| Formula | Space group | Theory | Remark | Absorption threshold for vertical transitions at α = 1 μm⁻¹ [eV] | Computed onset–gap separation (E_onset − E_gap) [eV] | Absorption threshold for vertical transitions at α = 10 μm⁻¹ [eV] | Direct contribution to the absorption coefficient at 589 nm [per μm] | Ideal solar conversion efficiency of a 0.5 micron thick PV cell without phonon-assisted absorption [%] |
|---|---|---|---|---|---|---|---|---|
| KMgRhF6 | Imma, no. 74 | r2SCAN shifted to the HSE06 gap | - | 4.04 | 0.27 | 4.41 | 0.00 | 0.0 |
| C6H9AsO6 | R3c, no. 161 | r2SCAN+rVV10 shifted to the HSE06 gap | - | 6.40 | 0.08 | 6.41 | 0.00 | 0.0 |
| C7H2ClF3O2 | P2_1/c, no. 14 | r2SCAN+rVV10 shifted to the HSE06 gap | - | 4.43 | 0.49 | 4.50 | 0.00 | 0.0 |
| Mg2GeS4 | Pnma, no. 62 | r2SCAN shifted to the HSE06 gap | - | 3.96 | 0.46 | 4.33 | 0.00 | 0.1 |
| TbHoCl6 | C2 | r2SCAN+rVV10 shifted to the HSE06 gap | 4f levels left out | 6.31 | 0.36 | 6.51 | 0.00 | 0.0 |
| C12H17NO4 | C2/c | r2SCAN+rVV10 shifted to the HSE06 gap | - | 4.91 | 0.04 | 5.33 | 0.00 | 0.0 |
| C8H14N4NiO8 | C2/c, no. 15 | r2SCAN+rVV10 shifted to the HSE06 gap | - | 4.81 | 0.13 | 5.15 | 0.00 | 0.0 |
| RbCeVO5 | C2/c | r2SCAN shifted to the HSE06 gap | - | 4.21 | 0.33 | 4.40 | 0.00 | 0.0 |
| SrNdIO6 | P-31c, no. 163 | r2SCAN shifted to the HSE06 gap | 4f levels left out | 4.98 | 0.49 | 5.38 | 0.00 | 0.0 |
| H4N2SO2 | Fdd2, no. 43 | r2SCAN+rVV10 shifted to the HSE06 gap | - | 7.98 | 0.70 | 8.94 | 0.00 | 0.0 |
| Ca2VF8 | C2/m, no. 12 | r2SCAN+U shifted to the HSE06 gap | - | 5.28 | 1.62 | 6.22 | 0.00 | 0.1 |
| ZnSn2F6 | P21/c | r2SCAN shifted to the HSE06 gap | - | 5.28 | 0.16 | 5.41 | 0.00 | 0.0 |
| Na4ThMo4O16 | I4_1/a, no. 88 | r2SCAN shifted to the HSE06 gap | - | 5.54 | 0.11 | 5.73 | 0.00 | 0.0 |
| Cs5TlF6 | C2/m, no. 12 | r2SCAN shifted to the HSE06 gap+SOC | - | 5.77 | 0.01 | 5.77 | 0.00 | 0.0 |
| clinopyroxene NaCrGe2O6 | - | r2SCAN+U shifted to the HSE06 gap | - | 4.70 | 0.22 | 6.32 | 0.00 | 0.0 |
| C17H17BrO5 | P2_1, no. 4 | r2SCAN+rVV10 shifted to the HSE06 gap | - | 4.63 | 0.00 | 4.70 | 0.00 | 0.0 |
| C13H18N2O | P2_1, no. 4 | r2SCAN+rVV10 shifted to the HSE06 gap | - | 4.95 | 0.08 | 5.71 | 0.00 | 0.0 |
| LaBS3O12 | C2/c, no. 15 | r2SCAN shifted to the HSE06 gap | - | 7.59 | 0.01 | 7.69 | 0.00 | 0.0 |
| SrMnSn2Br8 | P2/m, no. 10 | r2SCAN+U+rVV10 shifted to the HSE06 gap | - | 3.39 | 0.18 | 3.81 | 0.00 | 1.7 |
| KSeH | R3m | r2SCAN+rVV10 shifted to the HSE06 gap | - | 3.81 | 0.02 | 4.83 | 0.00 | 0.2 |
| RbTaMoO6 | Imma, no. 74 | r2SCAN shifted to the HSE06 gap | - | 3.61 | 0.15 | 3.90 | 0.00 | 0.8 |
| MgZn2(AsO4)2 | P21/c | r2SCAN shifted to the HSE06 gap | - | 5.38 | 0.48 | 6.02 | 0.00 | 0.0 |
| InSn3Cl7 | C2/m | r2SCAN+rVV10 shifted to the HSE06 gap | - | 3.46 | 0.31 | 3.53 | 0.00 | 1.3 |
| C11H6O4 | P-1, no. 2 | r2SCAN+rVV10 shifted to the HSE06 gap | - | 3.87 | 0.03 | 3.88 | 0.00 | 0.1 |
| C13H16AgBrN2 | P-1, no. 2 | r2SCAN+rVV10 shifted to the HSE06 gap | - | 4.50 | 0.05 | 5.00 | 0.00 | 0.0 |
| SrCa2CdBr8 | P2/m, no. 10 | r2SCAN+rVV10 shifted to the HSE06 gap | - | 4.53 | 0.07 | 5.09 | 0.00 | 0.0 |
| Na6Ni3MnSb2O12 | P2, no. 3 | r2SCAN+U shifted to the HSE06 gap | - | 3.95 | 1.12 | 5.27 | 0.00 | 0.4 |
| LaSbS2Br2 | P2_1/c, no. 14 | r2SCAN+rVV10 shifted to the HSE06 gap | - | 3.09 | 0.10 | 3.51 | 0.00 | 3.6 |
| HgCdPCl2 | C2/m, no. 12 | r2SCAN+rVV10 shifted to the HSE06 gap | - | 3.49 | 0.57 | 3.96 | 0.00 | 1.0 |
| Na3TmY2S6 | C2/m | r2SCAN shifted to the HSE06 gap | 4f levels left out | 4.13 | 0.86 | 4.18 | 0.00 | 0.0 |
| NaW2O5(AsO4) | P2_12_12_1, no. 19 | r2SCAN shifted to the HSE06 gap | - | 3.88 | 0.63 | 4.24 | 0.00 | 0.8 |
| BaO2 | Cmce | r2SCAN shifted to the HSE06 gap | - | 4.57 | 0.18 | 5.13 | 0.00 | 0.0 |